DFT results

Calculations on CaLa2Pd4Ge3 (space group P-4m2) with r2SCAN yield an unscreened Drude ħω_p of 3.54 eV, a lowest principal unscreened plasma frequency of 2.88 eV, a lowest plasmon energy ħω_pl of 12.71 eV, a plasmonic figure of merit −ε′/ε″ at 633 nm of 0.03, an α$_s$ (opaque sample) of 47 % and a T$_{lum}$ (film thickness 10 nm) of 36 %.

With r2SCAN, we obtain for Co1 Fe1 P2 (space group P2$_1$/m) an unscreened Drude ħω_p of 3.15 eV, a lowest principal unscreened plasma frequency of 2.45 eV, a lowest plasmon energy ħω_pl of 22.59 eV, an α$_s$ (opaque sample) of 53 %, a T$_{lum}$ (film thickness 10 nm) of 24 % and a width of the hyperbolic region of 0.00 eV.

Calculations on Ni8 Pd1 (space group I4/mmm) with r2SCAN yield an unscreened Drude ħω_p of 6.90 eV, a lowest principal unscreened plasma frequency of 6.85 eV, a plasmonic figure of merit −ε′/ε″ at 633 nm of 0.85, an α$_s$ (opaque sample) of 25 %, a T$_{lum}$ (film thickness 10 nm) of 21 % and a width of the hyperbolic region of 0.00 eV.

With r2SCAN, we obtain for Cu1 Ge1 Si1 Ti1 (space group P4/nmm) an unscreened Drude ħω_p of 3.94 eV, a lowest principal unscreened plasma frequency of 3.33 eV, a lowest plasmon energy ħω_pl of 18.45 eV, an α$_s$ (opaque sample) of 44 %, a T$_{lum}$ (film thickness 10 nm) of 21 % and a width of the hyperbolic region of 0.00 eV.

Calculations on As1 Ga1 Sb1 Sr2 (space group P2$_1$/m) with r²SCAN+rVV10 yield an unscreened Drude ħω_p of 2.23 eV, a lowest principal unscreened plasma frequency of 0.69 eV, a lowest plasmon energy ħω_pl of 12.23 eV, an α$_s$ (opaque sample) of 66 %, a T$_{lum}$ (film thickness 10 nm) of 50 % and a width of the hyperbolic region of 0.34 eV.

Calculations on Au1 N1 Pt1 Sr2 (space group P4/mmm) with r2SCAN yield an unscreened Drude ħω_p of 4.38 eV, a lowest principal unscreened plasma frequency of 3.48 eV, a lowest plasmon energy ħω_pl of 3.56 eV, a width Δ(ħω) of the transparency band above the plasmon of 0.00 eV, a plasmonic figure of merit −ε′/ε″ at 633 nm of 0.45 and an α$_s$ (opaque sample) of 50 %.

With r2SCAN, we obtain for Ca1 Ga2 Sr2 (space group R-3m) an unscreened Drude ħω_p of 2.40 eV, a lowest principal unscreened plasma frequency of 1.95 eV, a lowest plasmon energy ħω_pl of 3.40 eV, a width Δ(ħω) of the transparency band above the plasmon of 0.00 eV, a plasmonic figure of merit −ε′/ε″ at 633 nm of 0.14 and an α$_s$ (opaque sample) of 48 %.

With r2SCAN, we obtain for Ni7 P3 (space group R-3) an unscreened Drude ħω_p of 2.71 eV, a lowest principal unscreened plasma frequency of 2.60 eV, a lowest plasmon energy ħω_pl of 20.86 eV, a plasmonic figure of merit −ε′/ε″ at 633 nm of 0.21, an α$_s$ (opaque sample) of 43 % and a T$_{lum}$ (film thickness 10 nm) of 32 %.

With r2SCAN, we obtain for Pt2Cu5Al (space group Pbam) an unscreened Drude ħω_p of 5.58 eV, a lowest principal unscreened plasma frequency of 5.30 eV, a lowest plasmon energy ħω_pl of 14.91 eV, a plasmonic figure of merit −ε′/ε″ at 633 nm of 0.69, an α$_s$ (opaque sample) of 30 % and a T$_{lum}$ (film thickness 10 nm) of 28 %.

Calculations on Hf5 P7 Pd9 (space group Amm2) with r2SCAN yield an unscreened Drude ħω_p of 1.52 eV, a lowest principal unscreened plasma frequency of 1.03 eV, a lowest plasmon energy ħω_pl of 19.53 eV, an α$_s$ (opaque sample) of 50 %, a T$_{lum}$ (film thickness 10 nm) of 27 % and a width of the hyperbolic region of 0.00 eV.

With r2SCAN, we obtain for Al1 Au4 Ca1 (space group Cmcm) an unscreened Drude ħω_p of 5.40 eV, a lowest principal unscreened plasma frequency of 4.35 eV, a plasmonic figure of merit −ε′/ε″ at 633 nm of 1.4, an α$_s$ (opaque sample) of 22 %, a T$_{lum}$ (film thickness 10 nm) of 30 % and a width of the hyperbolic region of 0.00 eV.

With r2SCAN, we obtain for Ir4 Sr1 Zn8 (space group I4/mmm) an unscreened Drude ħω_p of 5.32 eV, a lowest principal unscreened plasma frequency of 4.36 eV, a lowest plasmon energy ħω_pl of 13.48 eV, a plasmonic figure of merit −ε′/ε″ at 633 nm of 0.45, an α$_s$ (opaque sample) of 39 % and a T$_{lum}$ (film thickness 10 nm) of 45 %.

With r2SCAN, we obtain for Mo4 Ta5 Zn1 (space group P4/mmm) an unscreened Drude ħω_p of 5.11 eV, a lowest principal unscreened plasma frequency of 3.35 eV, a lowest plasmon energy ħω_pl of 15.84 eV, an α$_s$ (opaque sample) of 38 %, a T$_{lum}$ (film thickness 10 nm) of 19 % and a width of the hyperbolic region of 0.00 eV.

Calculations on Ir2 Ni1 W1 (space group Pmmm) with r2SCAN yield an unscreened Drude ħω_p of 5.70 eV, a lowest principal unscreened plasma frequency of 4.19 eV, an α$_s$ (opaque sample) of 35 %, a T$_{lum}$ (film thickness 10 nm) of 11 %, a width of the hyperbolic region of 0.00 eV and a ⟨ε$_2$^inter⟩ (800–2500 nm) of 44.

Calculations on Ir1 Rh5 (space group P4/mmm) with r2SCAN yield an unscreened Drude ħω_p of 9.25 eV, a lowest principal unscreened plasma frequency of 8.84 eV, a lowest plasmon energy ħω_pl of 9.05 eV, a plasmonic figure of merit −ε′/ε″ at 633 nm of 1.1, an α$_s$ (opaque sample) of 17 % and a T$_{lum}$ (film thickness 10 nm) of 10 %.

Calculations on Co4Be3B (space group P4/mmm) with r2SCAN yield an unscreened Drude ħω_p of 5.88 eV, a lowest principal unscreened plasma frequency of 3.93 eV, a lowest plasmon energy ħω_pl of 17.55 eV, an α$_s$ (opaque sample) of 38 %, a T$_{lum}$ (film thickness 10 nm) of 26 % and a width of the hyperbolic region of 0.00 eV.

With r2SCAN, we obtain for Ag1 Ca2 Ni1 (space group Amm2) an unscreened Drude ħω_p of 3.97 eV, a lowest principal unscreened plasma frequency of 3.17 eV, a lowest plasmon energy ħω_pl of 5.15 eV, a plasmonic figure of merit −ε′/ε″ at 633 nm of 0.47, an α$_s$ (opaque sample) of 39 % and a T$_{lum}$ (film thickness 10 nm) of 32 %.

Calculations on Cu3 Ni4 Zn2 (space group C2/m) with r2SCAN yield an unscreened Drude ħω_p of 5.26 eV, a lowest principal unscreened plasma frequency of 4.76 eV, a lowest plasmon energy ħω_pl of 10.78 eV, a plasmonic figure of merit −ε′/ε″ at 633 nm of 0.37, an α$_s$ (opaque sample) of 35 % and a T$_{lum}$ (film thickness 10 nm) of 27 %.

Calculations on Ga2 Ni2 Si1 (space group P-3m1) with r2SCAN yield an unscreened Drude ħω_p of 5.56 eV, a lowest principal unscreened plasma frequency of 4.43 eV, a lowest plasmon energy ħω_pl of 17.34 eV, an α$_s$ (opaque sample) of 45 %, a T$_{lum}$ (film thickness 10 nm) of 26 % and a width of the hyperbolic region of 0.00 eV.

With r2SCAN, we obtain for Mn2 Zn1 (space group I4/mmm) an unscreened Drude ħω_p of 4.08 eV, a lowest principal unscreened plasma frequency of 2.57 eV, a lowest plasmon energy ħω_pl of 13.98 eV, a plasmonic figure of merit −ε′/ε″ at 633 nm of 0.17, an α$_s$ (opaque sample) of 42 % and a T$_{lum}$ (film thickness 10 nm) of 28 %.

Calculations on Ca1 In4 Mg1 (space group Immm) with r2SCAN yield an unscreened Drude ħω_p of 4.86 eV, a lowest principal unscreened plasma frequency of 4.32 eV, a lowest plasmon energy ħω_pl of 11.35 eV, a plasmonic figure of merit −ε′/ε″ at 633 nm of 0.37, an α$_s$ (opaque sample) of 32 % and a T$_{lum}$ (film thickness 10 nm) of 13 %.

Calculations on Pd3 Zn8 (space group C2/m) with r2SCAN yield an unscreened Drude ħω_p of 6.60 eV, a lowest principal unscreened plasma frequency of 5.31 eV, a lowest plasmon energy ħω_pl of 13.72 eV, a plasmonic figure of merit −ε′/ε″ at 633 nm of 0.68, an α$_s$ (opaque sample) of 29 % and a T$_{lum}$ (film thickness 10 nm) of 29 %.

Calculations on Hf4 Ni3 Rh1 (space group Pmm2) with r2SCAN yield an unscreened Drude ħω_p of 3.51 eV, a lowest principal unscreened plasma frequency of 3.35 eV, a lowest plasmon energy ħω_pl of 15.06 eV, a plasmonic figure of merit −ε′/ε″ at 633 nm of 0.12, an α$_s$ (opaque sample) of 41 % and a T$_{lum}$ (film thickness 10 nm) of 24 %.

With r2SCAN, we obtain for Au1 La2 Rh2 Si3 (space group Amm2) an unscreened Drude ħω_p of 3.25 eV, a lowest principal unscreened plasma frequency of 2.81 eV, a lowest plasmon energy ħω_pl of 14.75 eV, an α$_s$ (opaque sample) of 49 %, a T$_{lum}$ (film thickness 10 nm) of 33 % and a width of the hyperbolic region of 0.00 eV.